Computed values

Compound; Space group; System; Theory; Remark; Conduction band minimum below the vacuum level [eV]
BiSbS3; Cm; 2D form, 1 layer thick; HSE06@PBE; doubtful; 4.87
CdI2; R3m; 2D form, 1 layer thick; r2SCAN+rVV10; -; 3.76